DFT results

BaSrTiRuO6 (F-43m), +4.5% uniaxial strain along [111], other dimensions held by PET-OMat-S (machine-learned potential) -> strain-induced change in total energy 21.27 meV atom⁻¹, σ (uniaxial, tension positive) 11.49 GPa
ordered Hf0.5Ti0.5Si2 (F222, orthorhombic), -1.2% biaxial strain in the (001) plane by PBEsol (remark: doubtful) -> strain-induced change in total energy 4.812 meV atom⁻¹